Simulation summary

## rhombohedral NaGeCl₃ (R3c)
rev-vdW-DF2 results
total spin moment: 0.00 μB/formula unit

## Mg2PbBi2 (P-3m1)
optB86b-vdW results
total spin moment: 0.00 μB/formula unit

## Ni7PdCu2Ag2 (P1)
DFT (PBEsol) results
remark: another spin order may be lower
total spin moment: 3.30 μB/formula unit

## tetragonal BaMnPdAs₂ (I-4m2)
DFT (r2SCAN) results
total spin moment: 0.00 μB/formula unit